* orthorhombic Cu1 Hf1 Ir1 (Cmcm, #63), -0.75% biaxial strain parallel to (010): PBEsol (remark: without LO-TO splitting) highest-frequency Γ mode without LO–TO splitting 250 cm⁻¹
* monoclinic Cu1 O9 Rh2 Sr4 (C2, #5): r2SCAN+U per-atom electron population of the occupied Cu(3d) states 9.3, occupied Cu 3d band centre relative to E_F -4.19 eV, per-atom electron population of the occupied Rh(4d) states 7.0, occupied Rh 4d band centre relative to E_F -3.67 eV, per-atom electron population of the occupied O(2p) states 5.1, occupied O 2p band centre relative to E_F -3.26 eV
* MgCd4Se5 (I-4), Se on Cd's site: r2SCAN+rVV10 with HSE06 band edges (+/2+) thermodynamic transition level above the valence band edge 0.29 eV, (+/2+) thermodynamic transition level below the conduction band edge 1.65 eV, (0/+) thermodynamic transition level above the valence band edge 0.61 eV, donor ionization energy (0/+) 1.33 eV, acceptor ionization energy (-/0) 1.65 eV, (-/0) thermodynamic transition level below the conduction band edge 0.29 eV
* CaGa2Sn (P4/mmm): r²SCAN Fermi-level density of states g(E_F) in the presence of SOC 0.52 per eV per atom
* tetragonal Fe1 Pd4 Pt4 (I4/mmm, #139): r²SCAN shear modulus of elasticity 77.2 GPa, Young's modulus of elasticity 207 GPa, Poisson's coefficient ν 0.34, crystallographic density D_x 15.7 g/cm^3, bulk modulus 219 GPa, Ranganathan–Ostoja-Starzewski anisotropy index 0.76
* monoclinic Hf1 Se3 (P2_1/m, #11), fluorine at the selenium position (F_Se), 2e site (0.74, 0.25, 0.45): HSE06 (0/+) thermodynamic transition level above the valence band edge 0.90 eV, donor ionization energy (0/+) 0.04 eV
* monoclinic Au5 Bi2 Co1 Cu4 (Cm, #8): PBEsol (remark: not the ground state) crystallographic density D_x 14.07 g/cm^3, average nearest-neighbor distance ⟨d_NN⟩ 2.619 Å, a 15.38 Å, lattice constant b 3.436 Å, cell parameter along the c axis 8.261 Å, conventional unit cell angle β 111.9 deg
* triclinic Hg2 S1 Se2 Te2 Zn3 (P1, #1), P1-ordered, unlike-pair fraction 59%: HSE06 calculated band-gap energy 0.95 eV
* cubic In2 Mg6 N1 (Fm-3m, #225): HSE06 minimum optical phonon frequency ω_min at the Γ point (imaginary modes negative) 87.95 cm⁻¹
* Cs2PdI2Cl2 (Pmm2): r2SCAN+rVV10 shifted to the HSE06 gap RI at 589 nm (along a) 1.70, refractive index at 589 nm for light polarized along b 2.05, n_c(589 nm) 1.98
* rhombohedral Al1 In1 S3 (R3c, #161): LDA formation energy -0.96 eV atom⁻¹
* K in Pt at 800 K: r²SCAN ΔV per solute atom 7.232 Å3
* Ba3FeS5 (Pnma), at 300 K: r2SCAN+rVV10 cubic-to-harmonic force ratio in percent at classical thermal displacements 22, percent 4-phonon contribution to τ⁻¹ of heat-carrying phonons 8, coherence contribution to lattice thermal conductivity in percent 32
* trigonal Mn1 O9 Ra3 Sn2 (P-3m1, #164): r2SCAN+U magnetization M 0.00 μB per atom
* As substituting for Si at the TiN(111)/Si(111) interface, 1.95 x 10^14 cm^-2: r²SCAN (remark: a lone dopant may differ; an idealized interface; this method failed its lab check) substitutional impurity energy in the bulk of the silicon, referenced to the principal interfacial site 0.98 eV, relative energy ΔE (Si site, Si atomic layer 6, main interface site = 0) 0.86 eV, solute energy relative to the main interface site (Si site, third atomic layer on the Si side) 0.00 eV, site energy when replacing a host atom in the second silicon atomic layer, with the main interface site taken as zero 0.59 eV, substitutional impurity energy in the first atomic plane of silicon, referenced to the principal interfacial site 0.46 eV
* La11Pd4Ga9 (Cmmm): r²SCAN per-atom electron population of the occupied Ga(4s) states 1.2, occupied Ga 4s band centre relative to E_F -5.96 eV, per-atom electron population of the occupied Ga(4p) states 2.0, occupied Ga 4p band centre relative to E_F -1.59 eV
* monoclinic Cr1 Na1 Rb1 Se2 (P2_1/m, #11): r2SCAN+rVV10 shear modulus of elasticity 14 GPa, Young's modulus of elasticity 36 GPa
* tetragonal Co1 Ni1 Pt2 (P4/mmm, #123), (110) surface, 3.8-Å-thick slab: SevenNet-l3i5 (machine-learned potential) surface energy σ 1.84 J m-2
* trigonal Hg2 Te3 Zn1 (P-3m1, #164): rSCAN (remark: doubtful: it includes the strain energy of another functional's geometry) formation energy -0.11 eV atom⁻¹
* tetragonal Ba2 I1 In1 O3 (P4/nmm, #129): r²SCAN shear modulus of elasticity 21 GPa, Young's modulus of elasticity 52 GPa
* melt-quenched amorphous Ge0.28Si0.38Te0.34: r2SCAN with HSE06's shift (remark: a learned potential made the glass) refractive index (1550 nm) 4.156
* Mg3HgS4 (P-43m), -0.75% uniaxial strain along [001]: PBEsol E_strain 0.108 meV per atom, applied uniaxial stress (σ > 0 for tension) -0.196 GPa
* cubic Ga1 In7 (Fm-3m, #225): r²SCAN real part of the dielectric function at 633 nm -43, ε_2 at 633 nm 16
* tetragonal Al1 La1 Zn10 (I4_1/amd, #141), (210) surface: r²SCAN surface energy σ 1.05 J m-2
* Rb4AgCl6 (P4/mnc): r2SCAN+rVV10 shifted to the HSE06 gap static refractive index n(0) 1.81, ion-clamped dielectric constant 3.28, refractive index at a wavelength of 589 nm 2.15, Δn (long-wavelength limit) 0.057, Δn at 589 nm 0.168, direct-transition absorption onset at α = 1 × 10⁴ cm⁻¹ 1.42 eV
* trigonal In1 Pt2 Te3 (P-3m1, #164): PBEsol formation energy -0.24 eV atom⁻¹
* monoclinic C2 Si1 Zr1 (Cm, #8): r²SCAN effective mass of electrons 0.52 m_e
* triclinic C13H9ClCu2N4 (P-1, #2): r2SCAN+rVV10 shifted to the HSE06 gap static refractive index n(0) 1.97, ion-clamped dielectric constant 3.88, refractive index at a wavelength of 589 nm 2.09, Δn (long-wavelength limit) 0.580, Δn at 589 nm 0.742, Abbe number (ν_d) 8.4
* SnSiN2 (Ima2): PBEsol directionally averaged hole effective mass (harmonic mean) 0.501 m_e
* orthorhombic Ba1 Cu2 Sn4 Sr1 (Amm2, #38): r²SCAN calculated fundamental gap including spin–orbit effects 0.00 eV
* Ba2Sn3O8 (C2/m): HSE06 formation energy -2.11 eV atom⁻¹
* Cu3PtO6 (R3): r²SCAN minimum copper–oxygen bond distance d_min 1.96 Å, minimum platinum–oxygen bond distance d_min 2.00 Å